Simulation summary

Q: What does HISS give for cubic BaSrOsH6 in F-43m?
A: The longitudinal speed of sound in a polycrystal is 3.889 km/s, the transverse speed of sound in a polycrystal is 2.171 km/s and the elastic Debye temperature is 304.0 K.

Q: What does PET-OMat-S (machine-learned potential) give for cubic Cs2SrRuO6 in Fm-3m?
A: The longitudinal speed of sound in a polycrystal is 4.697 km/s, the transverse speed of sound in a polycrystal is 2.610 km/s and the elastic Debye temperature is 334.6 K.

Task: estimate the PET-OMAD-S (machine-learned potential) result for cubic KAsN2 in Fd-3m.
Answer: longitudinal speed of sound in a polycrystal 6.560 km/s, transverse speed of sound in a polycrystal 3.656 km/s and elastic Debye temperature 472.4 K

Q: What does N12 give for monoclinic Rb2SiGeH6 in Pm?
A: The longitudinal speed of sound in a polycrystal is 2.774 km/s, the transverse speed of sound in a polycrystal is 1.655 km/s and the elastic Debye temperature is 205.7 K.